Calculated properties

Ba₃CaGe₂O₆ (space group P-3m1, no. 164), hole transport by r²SCAN+SOC → thermopower S with 1e+18 carriers/cm³ at 900 K 673 μV/K, thermopower S with 1e+19 carriers/cm³ at 900 K 475 μV/K, thermopower S with 1e+20 carriers/cm³ at 900 K 282 μV/K, thermopower S with 1e+21 carriers/cm³ at 900 K 119 μV/K